First-principles data

AuMgPtSc in F4̄3m, on the lattice of MgScPtCu; DFT-r2SCAN; mean distance to the nearest neighbour: 2.768 Å; mean distance from the Au site to its 8 nearest neighbours: 2.768 Å
Ba₂GeO₆Ti in Fm3̄m, on the lattice of Sr2TiGeO6; DFT-PBEsol; mean distance to the nearest neighbour: 2.068 Å; mean distance from the Ba site to its 12 nearest neighbours: 2.718 Å
CoCu₈ in I4/mmm, (101) surface, 9.7 Å film; DFT-r2SCAN; mean distance to the nearest neighbour: 2.470 Å; distance between the film's outermost nuclei: 8.423 Å; shortest distance between two atoms: 2.447 Å
InO₄Ru in P2₁/c, +3% biaxial strain in the (001) plane, other dimensions held; DFT-r2SCAN; mean distance to the nearest neighbour: 1.989 Å; shortest distance from O to its first shell of neighbours: 1.940 Å; longest distance from O to its first shell of neighbours: 2.185 Å
BaMg₃ in P6₃/mmc, (0001) surface, 8.1 Å film; DFT-PBEsol; mean distance to the nearest neighbour: 3.311 Å; distance between the film's outermost nuclei: 6.147 Å; shortest distance between two atoms: 3.221 Å
InIr₂Y in P6₃/mmc, +4.5% uniaxial strain along [1-100], other dimensions held; DFT-r2SCAN; mean distance to the nearest neighbour: 2.697 Å; shortest distance from Ir to its first shell of neighbours: 2.507 Å; longest distance from Ir to its first shell of neighbours: 3.409 Å
CuSbSn₂ in R3m, on the lattice of AuSn2Sb; DFT-r2SCAN; mean distance to the nearest neighbour: 2.780 Å; mean distance from the Cu site to its 6 nearest neighbours: 2.741 Å
La2Br4ICl in Amm2, +2.4% shear strain between [010] and [100]; DFT-r2SCAN; mean distance to the nearest neighbour: 3.021 Å; shortest distance from Cl to its first shell of neighbours: 2.822 Å; longest distance from Cl to its first shell of neighbours: 2.822 Å
CoCu₄Ni₅ in P4/mmm, (110) surface, 3.5 Å film; DFT-r2SCAN; mean distance to the nearest neighbour: 2.386 Å; distance between the film's outermost nuclei: 1.764 Å; shortest distance between two atoms: 2.351 Å
AgCu₂I₄ in P4̄2m, +2% biaxial strain in the (110) plane, other dimensions held; DFT-r2SCAN; mean distance to the nearest neighbour: 2.640 Å; shortest distance from I to its first shell of neighbours: 2.606 Å; longest distance from I to its first shell of neighbours: 2.825 Å
Nb₂Si₂W in P4/mbm, (100) surface, 6.6 Å film; DFT-r2SCAN; mean distance to the nearest neighbour: 2.523 Å; distance between the film's outermost nuclei: 5.244 Å; shortest distance between two atoms: 2.461 Å
N₂ScY in C2/m, (010) surface, 14.9 Å film; DFT-r2SCAN; mean distance to the nearest neighbour: 2.229 Å; distance between the film's outermost nuclei: 13.41 Å; shortest distance between two atoms: 2.107 Å
B₂CPt₂Y in I4/mmm, +2% uniaxial strain along [001], other dimensions held; DFT-r2SCAN; mean distance to the nearest neighbour: 1.947 Å; shortest distance from C to its first shell of neighbours: 1.489 Å; longest distance from C to its first shell of neighbours: 1.489 Å
Mg2Zn6SeSTe6 in Cm, on the lattice of Cd2Zn6SeSTe6; DFT-HSE06; mean distance to the nearest neighbour: 2.588 Å; mean distance from the Mg site to its 4 nearest neighbours: 2.651 Å
Al₂Cu₃Hf₂Ni in P3m1, (112̄0) surface, 4.1 Å film; DFT-r2SCAN; mean distance to the nearest neighbour: 2.536 Å; distance between the film's outermost nuclei: 2.512 Å; shortest distance between two atoms: 2.436 Å
AlAu₂BO₄ in I4̄, on the lattice of Ag2AlBO4; DFT-r2SCAN; mean distance to the nearest neighbour: 1.749 Å; mean distance from the Au site to its 4 nearest neighbours: 2.437 Å
C₂NTaTi₂ in P3̄m1, (101̄0) surface, 5.3 Å film; DFT-r2SCAN; mean distance to the nearest neighbour: 1.984 Å; distance between the film's outermost nuclei: 4.236 Å; shortest distance between two atoms: 1.970 Å
C₂H₆Cl₅TaTe in Cmc2₁, +5.4% shear strain between [010] and [001]; HSE06+D3; mean distance to the nearest neighbour: 1.647 Å; shortest distance from Te to its first shell of neighbours: 2.120 Å; longest distance from Te to its first shell of neighbours: 2.122 Å
LaSn₂ in P3̄m1, on the lattice of SrSn2; DFT-PBEsol; mean distance to the nearest neighbour: 3.049 Å; mean distance from the La site to its 6 nearest neighbours: 3.334 Å
Ni₃Rh₅ in Cmmm, on the lattice of Cu5Ni3; DFT-r2SCAN; mean distance to the nearest neighbour: 2.474 Å; mean distance from the Rh site to its 12 nearest neighbours: 2.501 Å
C₂Ga₂Mo₃V in P3m1, (112̄0) surface, 4.5 Å film; DFT-r2SCAN; mean distance to the nearest neighbour: 2.168 Å; distance between the film's outermost nuclei: 3.316 Å; shortest distance between two atoms: 1.960 Å
BrClILa in Pm, +3.38% shear strain between [100] and [010]; DFT-HSE06; mean distance to the nearest neighbour: 3.059 Å; shortest distance from La to its first shell of neighbours: 2.903 Å; longest distance from La to its first shell of neighbours: 3.539 Å